Calculated properties

HSE06 + spin-orbit coupling gives electrons in K2Sn2O3 (I213) a peak thermoelectric power factor per relaxation time at 300 K for a thermopower magnitude of 100 μV/K or more of 5.5 ×10¹⁰ W/(m K² s).

DFT (r2SCAN) gives NaBa3Nd3Si6O20 (Ama2, no. 40) a n(Ba 5p) per atom summed over filled states of 5.9, a barycentre of the filled part of the Ba 5p band referenced to the valence band edge E_v of -10.05 eV, a n(Nd 5d) per atom summed over filled states of 1.2, a barycentre of the filled part of the Nd 5d band referenced to the valence band edge E_v of -2.36 eV, a n(Si 3p) per atom summed over filled states of 0.9 and a barycentre of the filled part of the Si 3p band referenced to the valence band edge E_v of -3.72 eV.

hybrid DFT (HSE06) predicts that a complex of Cl replacing O and the H interstitial (Cl_O–H_i) in monoclinic ZrO2 has an E(4+/2+) - E_VBM of 0.39 eV, an E_CBM - E(4+/2+) of 4.81 eV, an E(2+/0) - E_VBM of 3.81 eV, an E_CBM - E(2+/0) of 1.40 eV, an E(0/−) - E_VBM of 4.92 eV and an E_CBM - E(0/−) of 0.28 eV.

DFT (r2SCAN) gives MnAlGe (Pnma, no. 62) a ⟨V_Bader⟩(Mn) of 13.6 Å³, a ⟨V_Bader⟩(Al) of 10.5 Å³ and a ⟨V_Bader⟩(Ge) of 19.3 Å³.